Ga₂InNAs₂ [Imm2] by DFT-PBEsol => cell volume 237.6 Å³, number of atoms in the cell 12
ZrRuIrIn [I4̄m2] by DFT-HSE06 => cell volume 133.7 Å³, number of formula units Z 2, volume per atom 16.71 Å³
BaSb2S4 [P21/c] by r2SCAN+rVV10 => volume of the unit cell 1485 Å³, number of formula units Z 8, volume per atom 26.52 Å³
Ti₃Pb [I4/mmm] by DFT-PBEsol => cell volume 143.8 Å³, number of atoms in the cell 8, volume per atom 17.97 Å³
BaSc₂As₂ [I4/mmm] by OFR2 => volume of the unit cell (Z = 2) 261.7 Å³
CuAu6Al3 [P21/m] by DFT-r2SCAN => cell volume 345.6 Å³, number of atoms in the cell 20
FeV4TaO12 [Cmmm] by PET-OMat-S (machine-learned potential) (remark: not the ground state) => unit-cell volume (36 atoms) 385.0 Å³
TaMnCoGa [F4̄3m] by DFT-r2SCAN => conventional cell volume (Z = 4) 204.8 Å³
MgTi11Si8 [P4/m] by PET-MAD-S 1.6 (machine-learned potential) => conventional cell volume 307.4 Å³, number of formula units Z 1
rhombohedral germanium telluride by DFT-PBEsol => unit-cell volume (hexagonal axes) 156.0 Å³, number of formula units Z 3
RbTi(CO₃)₂ [R3̄m] by r2SCAN+rVV10 => volume of the unit cell (hexagonal axes, 30 atoms) 375.3 Å³, volume per atom 12.51 Å³
BeSiAsP [I2₁2₁2₁] by r2SCAN+rVV10 => volume of the conventional unit cell 282.7 Å³, number of atoms in the cell 16